Formula, Symmetry, Method, 450 nm reflectance [%], 550 nm reflectance [%], 633 nm reflectance [%], 650 nm reflectance [%]
La3Pt4Ge2, C2/m, r²SCAN, 41, 43, 56, 56
ScSn3, Cmcm, r²SCAN, 62, 65, 69, 68
CeMgPt, P-62m, r²SCAN, 45, 53, 59, 59
Rh2IrAl8, Cm, r²SCAN, 46, 47, 47, 48
K2Ni12As7, P-6, r²SCAN, 43, 56, 60, 60
Ag2Au2In, C2/m, r²SCAN, 69, 74, 77, 78
Mg5Rh4Pd, P4/mmm, r²SCAN, 53, 59, 62, 61
Mg2Pd3Sb2, R3m, r²SCAN, 43, 34, 25, 26
VSiTe, P4/nmm, r²SCAN+rVV10, 42, 44, 45, 46
Sr2Cu4GeSb3, P-4m2, r²SCAN, 41, 36, 37, 39
Y8SiSe3S3, R-3m, r²SCAN, 26, 35, 42, 46
V6FeCo, Pm-3, r²SCAN, 64, 69, 69, 70